Within r²SCAN, RuNb₂O₆ (Pbcn) is found to have a heat of formation of -2.35 eV per atom.